DFT results

1. HgPu(PO4)2 [C2/m]: r²SCAN+U energy above hull (E_hull) 0.0 meV per atom, ρ 5.59 g/cm3
2. Ge-I, substitutional Sb (SbGe): HSE06 total spin moment for q = +1 0 Bohr magnetons
3. Y3AuO [Cmcm]: r²SCAN+rVV10 bulk modulus B 93 GPa
4. LuBiO3 [Pnma], (100) slab, 6.1 Å thick film: HISS+SOC surface electron affinity (EA) 2.7 eV